First-principles data

| Crystal | Symmetry | System | Functional | Remark | Result | lab value |
|---|---|---|---|---|---|---|
| Al$_{2}$GeTe | I-42d | - | HSE06+D3 | - | calculated smallest direct gap 1.56 eV; calculated electronic band gap E$_{g}$ with SOC included 1.40 eV; density 4.10 g/cm³; energy relative to the most stable decomposition products 25 meV atom⁻¹ | - |
| Sn$_{3}$Bi$_{2}$Sb$_{6}$ | R-3m | - | hybrid DFT (HSE06) | - | calculated band gap 0.00 eV | - |
| CaAl4O7 | C2/c | - | hybrid DFT (HSE06) | - | ε$_{∞}$ 2.60; RI 1.61; birefringence 0.033; sub-bandgap reflectance 0.055; electronic part of the polarisability (α$_{el}$) 12.4 Å³ per formula unit | refractive index = 1.64 (single crystal, approximate, 0.4% Nd), size of the birefringence = 0.035 (monoclinic, single crystal, at 589 nm) |
| MgYRhCu | F-43m | - | LAK | - | D(E) averaged from about 0.2 eV below to about 0.2 eV above E$_{F}$ 0.610 states/eV per atom; mean Fermi speed 5.588 10⁵ m/s | - |
| YCo2Si2 | I4/mmm | on the lattice of YAu2Si2 | MS2 | - | magnetic moment per atom 0.37 μB per atom | - |
| Cs4Mg3H10 | Cmce | Zn on Mg's site, site 4a at 0 0 0 | hybrid DFT (HSE06) | - | (+2/0) charge transition level above the VBM 1.81 eV; (+2/0) charge transition level below the CBM 2.46 eV | - |
| Ti$_{6}$Ir$_{5}$Pd | C2/m | - | DFT (r2SCAN) | - | mean Bader charge on titanium atoms 1.48 e; mean Bader charge on iridium atoms -1.58 e; mean Bader charge on palladium atoms -1.03 e | - |
| HfMo$_{2}$S$_{8}$ | P-3m1 | - | SCAN | doubtful: it includes the strain energy of another functional's geometry | E$_{f}$ -0.58 eV/atom | - |
| Ca$_{2}$Hf$_{7}$O$_{16}$ | R-3 | - | DFT (r2SCAN) | - | density 8.64 g/cm³; energy relative to the most stable decomposition products 3 meV atom⁻¹; energy of cohesion 7.51 eV/atom | density = 8.346 g/cm³ (powder) |
| NiPtF2 | R-3m | (01-15) surface, ending in F over Ni | r2SCAN+rVV10 | - | work function Φ 4.99 eV | - |
| Nb5WSb2 | P42/nnm | - | DFT (r2SCAN) | - | density 10.26 g/cm³; energy relative to the most stable decomposition products 64 meV atom⁻¹; energy of cohesion 5.89 eV/atom; total density of states (TDOS) at E$_{F}$ 0.35 per eV per atom | - |
| Cs$_{2}$NbF$_{6}$ | P-3m1 | - | DFT (r2SCAN) | - | AFM ordering temperature (T$_{N}$) 1.1 K; mean-field estimate of the ordering temperature 3.5 K; T$_{CW}$ -3.1 K; total magnon bandwidth W$_{mag}$ 1.9 meV; maximum magnon velocity 1.3 km/s; minimum spin-wave velocity 0.28 km/s | - |
| Tl2TaCl4F2 | C2/m | - | r2SCAN+rVV10 | - | CBM effective mass 12.00 mₑ | - |
| ordered CdTe$_{0.8}$Se$_{0.2}$ | P3m1 | - | r2SCAN+SOC | The undoped crystal's own electrons and holes change the coefficient by 10 μV/K or more up to 10¹⁹ per cm³ at 900 K, and the second set's often at heavier doping and lower temperature too. Those values hang on the gap, and on giving electrons and holes the same relaxation time. r2SCAN usually makes a gap too narrow. HSE06 gives these bands a gap of 0.89 eV | Seebeck coefficient S (undoped, DOS scattering, 300 K) -838 uV/K; Seebeck coefficient S (undoped, DOS scattering, 600 K) -459 uV/K; Seebeck coefficient S (undoped, DOS scattering, 900 K) -329 uV/K | - |
| orthorhombic zinc germanium nitride | - | - | DFT (r2SCAN) | - | s$_{11}$(0 K) 3.68 1/TPa; s$_{22}$(0 K) 3.84 1/TPa; s$_{33}$(0 K) 2.96 1/TPa; s$_{12}$(0 K) -1.29 1/TPa; s$_{13}$(0 K) -0.52 1/TPa; s$_{23}$(0 K) -0.66 1/TPa | - |
| melt-quenched amorphous LaAlO$_{3}$ | - | point defect Ag$_{i}$ | hybrid DFT (HSE06) | this method missed its lab check; a learned potential made the glass; only 3 of 6 sites gave a value | 1σ site-to-site variation in the vertical trap level above E$_{V}$, charge state change +1 to +2 0.20 eV; 1σ site-to-site variation in the vertical trap level above E$_{V}$, charge state change +1 to 0 0.09 eV | - |